Simulation summary

EuBeSiO4 [#173]; DFT (r2SCAN); density 5.02 g/cm³; energy above competing phases 7 meV/atom; cohesive energy 6.28 eV/atom
RbTbZn2S4 [P-3m1]; r2SCAN+rVV10; density 4.50 g/cm³; energy above competing phases 73 meV/atom
α-GaN, -1.6% (11-20) biaxial strain; DFT-PBEsol; lowest optical phonon at the zone centre (negative if imaginary) 133.7 cm⁻¹; mean electronic relative permittivity 5.741; long-wavelength refractive index (mean over directions) 2.396 [lab value: unstrained GaN (P63mc): electronic permittivity 5.35; unstrained GaN (wurtzite, P63mc): refractive index 2.35 (at 1000 nm)]
ordered In0.6Ga0.4P0.6Sb0.4 [#8], neutral Ga antisite on the In site (GaIn) (next to 4 Sb), relative to the pure elements, supercell of 30 atoms; DFT-PBE; formation energy -0.38 eV